Ca3FeSb (Pm-3m), double counting: fixed, kelvin: 600, wavelength: 633
functional: r2SCAN+DMFT at 600 K with no U on the anions and a fixed double counting
Eg from paramagnetic DMFT optics: 0.0 eV